We ran PET-OMat-S (machine-learned potential) on CoNiTe4 (P21/c) and found that its volume of the conventional unit cell is 257.3 Å³ and its number of formula units Z is 2.
We ran PET-OMAD-S (machine-learned potential) on orthorhombic MgBaGe (Pnma) and found that its volume of the conventional unit cell (Z = 4) is 328.8 Å³.
We ran r²SCANh on trigonal Bi3TlSi6O18 (P3) and found that its volume of the conventional unit cell (28 atoms) is 378.8 Å³.
When hexagonal W4BaO12 (P6/mmm) is calculated with DFT (r2SCAN), the volume of the conventional unit cell (Z = 3) is 723.2 Å³.